compound & symmetry & method & remark & result \\
\hline
BaTaSe3 & P63/mmc & r²SCAN+rVV10 & - & volume of the unit cell 261.0 Å³; number of atoms in the cell 10 \\
SnInAg & P2/m & HSE06 & - & volume of the unit cell (6 atoms) 140.4 Å³; volume per atom 23.40 Å³ \\
Mn5VC2 & P2_1/m & r²SCAN & - & volume of the unit cell (16 atoms) 168.2 Å³; volume per atom 10.51 Å³ \\
Au2SnSb & R-3m & PET-OMat-S (machine-learned potential) & doubtful: it relaxed to a cell whose proportions differ from the given one's by over 8% & volume of the unit cell (hexagonal axes, Z = 3) 284.8 Å³ \\